DFT results

r²SCAN + spin-orbit coupling gives hole-type charge carriers in orthorhombic SrAu2SnSe4 (space group I222, #23) (remark: The undoped crystal's own electrons and holes change the coefficient by 10 μV/K or more up to 10¹⁸ per cm³ at 900 K, and the second set's often at heavier doping and lower temperature too. Those values hang on the gap, and on giving electrons and holes the same relaxation time. r2SCAN usually makes a gap too narrow. HSE06 gives these bands a gap of 1.28 eV) a Seebeck coefficient at 900 K (doping 1e+18 per cm³) of 503 μV/K, a Seebeck coefficient at 900 K (doping 1e+19 per cm³) of 391 μV/K, a Seebeck coefficient at 900 K (doping 1e+20 per cm³) of 200 μV/K and a Seebeck coefficient at 900 K (doping 1e+21 per cm³) of 51 μV/K.

r²SCAN+U gives CdGaWO5 (space group C2/c) a formation energy of -1.94 eV/atom.

SCAN+rVV10 gives Sb substituting for Sn in NbSnS2Se2 (space group P-3m1) (1 in 4) (remark: doubtful: it includes the strain energy of another functional's geometry) a substitution energy of 1.19 eV.

DFT-r2SCAN gives Ti2Co (space group I4/mmm) (at 8 GPa) a lowest optical phonon at the zone centre (negative if imaginary) of 225.1 cm⁻¹.

r²SCAN+rVV10 gives hexagonal Y6RuBi2 (space group P-62m, #189) a formation energy of -0.66 eV/atom.

DFT-r2SCAN gives triclinic ordered Ag2Te0.75Se0.25 (space group P1, #1) a bulk modulus of 40 GPa.

r²SCAN+rVV10 predicts that TiS3(101) [P2_1/m] with an Ag2ZnSnS4(103) [I-42m] overlayer has a work of separation of 0.37 J/m², a shortest distance across of 2.49 Å and an interface dipole of 0.42 eV.

DFT-r2SCAN gives monoclinic CsVAs2Se7 (space group C2, #5) a formation energy of -0.45 eV/atom.